DFT results

| Formula | Symmetry | Theory | Cell volume [Å³] | Number of atoms in the cell |
|---|---|---|---|---|
| Ge3SiO8 | P2/m | MACE-MPA-0 (machine-learned potential) | 111.5 | 12 |
| Ca2TiGeO6 | P4/mmm, tetragonal | r²SCAN | 109.1 | 10 |